Computed values

At the HSE06+BSE level, ZrGeO4 (I41/a) (+6.75% shear strain between [100] and [001]) shows a lowest direct exciton binding energy of 0.471 eV and a RI at 589 nm (incl. excitons) of 2.187.
At the HSE06+BSE level, Mg2PbCl6 (P-31m) shows a lowest direct exciton binding energy of 0.877 eV, a lowest bright exciton energy of 4.384 eV and a RI at 589 nm (incl. excitons) of 2.137.
According to HSE06+BSE, AgSnGaF6 (P312, #149) has a lowest direct exciton binding energy of 1.777 eV.
At the HSE06+BSE level, RbCN (Pmmn, #59) (on the lattice of KCN) shows a lowest direct exciton binding energy of 3.008 eV, a lowest bright exciton energy of 3.945 eV and a RI at 589 nm (incl. excitons) of 1.588.
At the HSE06+BSE level, SrMgZn2F8 (Cmmm) (+0.8% biaxial strain in the (001) plane) shows a lowest direct exciton binding energy of 1.995 eV and a RI at 589 nm (incl. excitons) of 1.532.
According to G0W0+BSE, SrZrF6 (Fm-3m, #225) has a lowest direct exciton binding energy of 3.913 eV, a lowest bright exciton energy of 7.663 eV and a RI at 589 nm (incl. excitons) of 1.393.
According to HSE06+BSE, Ba2AlNbO6 (Fm-3m) (+2.4% uniaxial strain along [111], other dimensions held) has a lowest direct exciton binding energy of 0.770 eV and a RI at 589 nm (incl. excitons) of 2.261.
According to HSE06+BSE, TiP2O6F2 (P-3, #147) has a lowest direct exciton binding energy of 1.658 eV, a lowest bright exciton energy of 3.368 eV and a RI at 589 nm (incl. excitons) of 1.829.